| compound | space group | method | result |
|---|---|---|---|
| trigonal Ga3Ca3Ge3O14 | #150 | DFT-r2SCAN | convex hull distance ΔE_hull 97 meV/atom; E_coh 5.16 eV atom⁻¹; density of states at the Fermi level 0.32 per eV per atom; band-structure Sommerfeld coefficient γ_band 17.5 mJ/(mol K²); mass per unit volume 4.49 g/cm3 |
| MoPt2-type Pt2W | - | DFT-r2SCAN | convex hull distance ΔE_hull 0.0 meV/atom; E_coh 6.79 eV atom⁻¹; density of states at the Fermi level 0.55 per eV per atom; band-structure Sommerfeld coefficient γ_band 3.90 mJ/(mol K²); mass per unit volume 20.95 g/cm3; formation energy with SOC -0.321 eV atom⁻¹ |
| monoclinic AuAg2Ba5 | #15 | DFT-r2SCAN | convex hull distance ΔE_hull 31 meV/atom; E_coh 2.74 eV atom⁻¹; density of states at the Fermi level 0.87 per eV per atom; band-structure Sommerfeld coefficient γ_band 16.40 mJ/(mol K²); mass per unit volume 5.19 g/cm3; formation energy with SOC -0.319 eV atom⁻¹ |
| BaAgAl2 | Cmcm | DFT-r2SCAN | convex hull distance ΔE_hull 28 meV/atom; E_coh 3.30 eV atom⁻¹; density of states at the Fermi level 0.47 per eV per atom; band-structure Sommerfeld coefficient γ_band 4.44 mJ/(mol K²); mass per unit volume 4.76 g/cm3 |
| orthorhombic Ti3MgN | #63 | DFT-r2SCAN | convex hull distance ΔE_hull 108 meV/atom; E_coh 4.88 eV atom⁻¹; density of states at the Fermi level 0.58 per eV per atom; band-structure Sommerfeld coefficient γ_band 6.80 mJ/(mol K²); mass per unit volume 4.01 g/cm3 |
| Sr2Sn2Bi | Cmmm | r2SCAN+rVV10 | convex hull distance ΔE_hull 63 meV/atom; E_coh 3.40 eV atom⁻¹; density of states at the Fermi level 0.29 per eV per atom; band-structure Sommerfeld coefficient γ_band 3.45 mJ/(mol K²); mass per unit volume 6.23 g/cm3; formation energy with SOC -0.722 eV atom⁻¹ |
| Zr3Zn2Ga4 | C2/m | DFT-r2SCAN | convex hull distance ΔE_hull 23 meV/atom; E_coh 4.06 eV atom⁻¹; density of states at the Fermi level 0.26 per eV per atom; band-structure Sommerfeld coefficient γ_band 5.49 mJ/(mol K²); mass per unit volume 7.34 g/cm3 |
| cubic AuIrMg2 | #225 | DFT-r2SCAN | convex hull distance ΔE_hull 56 meV/atom; E_coh 3.94 eV atom⁻¹; density of states at the Fermi level 0.36 per eV per atom; band-structure Sommerfeld coefficient γ_band 3.40 mJ/(mol K²); mass per unit volume 11.5 g/cm3; formation energy with SOC -0.446 eV atom⁻¹ |
| SrPt2P | P6222 | DFT-r2SCAN | convex hull distance ΔE_hull 4 meV/atom; E_coh 5.19 eV atom⁻¹; density of states at the Fermi level 0.41 per eV per atom; band-structure Sommerfeld coefficient γ_band 3.88 mJ/(mol K²); mass per unit volume 10.64 g/cm3; formation energy with SOC -1.028 eV atom⁻¹ |
| orthorhombic Ni2Co | #62 | DFT-r2SCAN | convex hull distance ΔE_hull 10 meV/atom; E_coh 4.68 eV atom⁻¹; density of states at the Fermi level 0.65 per eV per atom; band-structure Sommerfeld coefficient γ_band 4.62 mJ/(mol K²); mass per unit volume 9.22 g/cm3 |
| tetragonal AgMg4Y3 | #123 | DFT-r2SCAN | convex hull distance ΔE_hull 73 meV/atom; E_coh 2.86 eV atom⁻¹; density of states at the Fermi level 0.70 per eV per atom; band-structure Sommerfeld coefficient γ_band 13.28 mJ/(mol K²); mass per unit volume 3.88 g/cm3 |
| Ba4SnGe | C2/c | DFT-r2SCAN | convex hull distance ΔE_hull 82 meV/atom; E_coh 3.17 eV atom⁻¹; density of states at the Fermi level 0.35 per eV per atom; band-structure Sommerfeld coefficient γ_band 5.04 mJ/(mol K²); mass per unit volume 4.55 g/cm3; formation energy with SOC -0.624 eV atom⁻¹ |
| rhombohedral InCuO3 | #160 | DFT-r2SCAN | convex hull distance ΔE_hull 85 meV/atom; E_coh 4.12 eV atom⁻¹; density of states at the Fermi level 0.34 per eV per atom; band-structure Sommerfeld coefficient γ_band 4.00 mJ/(mol K²); mass per unit volume 6.67 g/cm3 |
| orthorhombic Zn3Y3Si2 | #63 | DFT-r2SCAN | convex hull distance ΔE_hull 43 meV/atom; E_coh 3.89 eV atom⁻¹; density of states at the Fermi level 0.44 per eV per atom; band-structure Sommerfeld coefficient γ_band 8.32 mJ/(mol K²); mass per unit volume 5.17 g/cm3 |
| tetragonal InZn4Sc5 | #123 | DFT-r2SCAN | convex hull distance ΔE_hull 0.0 meV/atom; E_coh 3.28 eV atom⁻¹; density of states at the Fermi level 0.63 per eV per atom; band-structure Sommerfeld coefficient γ_band 14.9 mJ/(mol K²); mass per unit volume 5.19 g/cm3 |
| CsCl-type OsTi | - | DFT-r2SCAN | convex hull distance ΔE_hull 0.0 meV/atom; E_coh 7.21 eV atom⁻¹; density of states at the Fermi level 0.16 per eV per atom; band-structure Sommerfeld coefficient γ_band 0.78 mJ/(mol K²); mass per unit volume 13.52 g/cm3; formation energy with SOC -0.796 eV atom⁻¹ |
| monoclinic RhRa4Cl4 | #12 | r2SCAN+rVV10 | convex hull distance ΔE_hull 63 meV/atom; E_coh 3.93 eV atom⁻¹; density of states at the Fermi level 0.29 per eV per atom; band-structure Sommerfeld coefficient γ_band 6.12 mJ/(mol K²); mass per unit volume 5.96 g/cm3; formation energy with SOC -1.949 eV atom⁻¹ |
| orthorhombic Ca3P | #62 | r2SCAN+rVV10 | convex hull distance ΔE_hull 93 meV/atom; E_coh 3.31 eV atom⁻¹; density of states at the Fermi level 0.27 per eV per atom; band-structure Sommerfeld coefficient γ_band 2.56 mJ/(mol K²); mass per unit volume 2.06 g/cm3 |
| monoclinic InPdBa4 | #15 | DFT-r2SCAN | convex hull distance ΔE_hull 53 meV/atom; E_coh 2.84 eV atom⁻¹; density of states at the Fermi level 0.63 per eV per atom; band-structure Sommerfeld coefficient γ_band 8.88 mJ/(mol K²); mass per unit volume 4.89 g/cm3 |
| orthorhombic CuBiAgO4 | #74 | DFT-r2SCAN | convex hull distance ΔE_hull 94 meV/atom; E_coh 3.59 eV atom⁻¹; density of states at the Fermi level 0.09 per eV per atom; band-structure Sommerfeld coefficient γ_band 1.47 mJ/(mol K²); mass per unit volume 7.72 g/cm3; formation energy with SOC -0.604 eV atom⁻¹ |
| Ru4Ir3 | P63/m | DFT-r2SCAN | convex hull distance ΔE_hull 15 meV/atom; E_coh 6.69 eV atom⁻¹; density of states at the Fermi level 0.76 per eV per atom; band-structure Sommerfeld coefficient γ_band 12.53 mJ/(mol K²); mass per unit volume 16.87 g/cm3; formation energy with SOC -0.043 eV atom⁻¹ |
| cubic Rh4YBa | #216 | DFT-r2SCAN | convex hull distance ΔE_hull 79 meV/atom; E_coh 5.05 eV atom⁻¹; density of states at the Fermi level 0.71 per eV per atom; band-structure Sommerfeld coefficient γ_band 10.02 mJ/(mol K²); mass per unit volume 9.41 g/cm3 |
| orthorhombic Ni3GeS | #26 | DFT-r2SCAN | convex hull distance ΔE_hull 40 meV/atom; E_coh 4.47 eV atom⁻¹; density of states at the Fermi level 0.49 per eV per atom; band-structure Sommerfeld coefficient γ_band 5.75 mJ/(mol K²); mass per unit volume 6.91 g/cm3 |
| orthorhombic ZnAuCuRh | #47 | DFT-r2SCAN | convex hull distance ΔE_hull 37 meV/atom; E_coh 3.77 eV atom⁻¹; density of states at the Fermi level 0.55 per eV per atom; band-structure Sommerfeld coefficient γ_band 5.16 mJ/(mol K²); mass per unit volume 12.76 g/cm3; formation energy with SOC -0.218 eV atom⁻¹ |
| Pt2PdGe | C2/m | DFT-r2SCAN | convex hull distance ΔE_hull 2 meV/atom; E_coh 5.21 eV atom⁻¹; density of states at the Fermi level 0.16 per eV per atom; band-structure Sommerfeld coefficient γ_band 1.48 mJ/(mol K²); mass per unit volume 15.52 g/cm3; formation energy with SOC -0.344 eV atom⁻¹ |
| tetragonal Zn3PdZr12 | #123 | DFT-r2SCAN | convex hull distance ΔE_hull 82 meV/atom; E_coh 4.93 eV atom⁻¹; density of states at the Fermi level 0.95 per eV per atom; band-structure Sommerfeld coefficient γ_band 35.8 mJ/(mol K²); mass per unit volume 7.09 g/cm3 |
| monoclinic AlCu2Ca8 | #12 | DFT-r2SCAN | convex hull distance ΔE_hull 88 meV/atom; E_coh 2.57 eV atom⁻¹; density of states at the Fermi level 0.60 per eV per atom; band-structure Sommerfeld coefficient γ_band 15.6 mJ/(mol K²); mass per unit volume 2.28 g/cm3 |
| hexagonal In5Ba4 | #194 | DFT-r2SCAN | convex hull distance ΔE_hull 41 meV/atom; E_coh 2.80 eV atom⁻¹; density of states at the Fermi level 0.39 per eV per atom; band-structure Sommerfeld coefficient γ_band 8.19 mJ/(mol K²); mass per unit volume 5.63 g/cm3 |
| V6MnFe | Pm-3 | DFT-r2SCAN | convex hull distance ΔE_hull 41 meV/atom; E_coh 4.55 eV atom⁻¹; density of states at the Fermi level 0.78 per eV per atom; band-structure Sommerfeld coefficient γ_band 14.64 mJ/(mol K²); mass per unit volume 6.73 g/cm3 |
| tetragonal Ba4Se3Br | #139 | r2SCAN+rVV10 | convex hull distance ΔE_hull 6 meV/atom; E_coh 4.60 eV atom⁻¹; density of states at the Fermi level 0.27 per eV per atom; band-structure Sommerfeld coefficient γ_band 5.12 mJ/(mol K²); mass per unit volume 5.05 g/cm3 |
| tetragonal Ni12TaGe3 | #123 | DFT-r2SCAN | convex hull distance ΔE_hull 0.0 meV/atom; E_coh 4.98 eV atom⁻¹; density of states at the Fermi level 0.22 per eV per atom; band-structure Sommerfeld coefficient γ_band 8.2 mJ/(mol K²); mass per unit volume 10.15 g/cm3; formation energy with SOC -0.270 eV atom⁻¹ |
| orthorhombic Al2SrBa2Ge2 | #71 | DFT-r2SCAN | convex hull distance ΔE_hull 3 meV/atom; E_coh 3.56 eV atom⁻¹; density of states at the Fermi level 0.31 per eV per atom; band-structure Sommerfeld coefficient γ_band 5.11 mJ/(mol K²); mass per unit volume 4.33 g/cm3 |